Computed values

- Li2Zn2AsP [P-4m2]: RPBE conventional cell volume (6 atoms) 104.4 Å³, volume per atom 17.40 Å³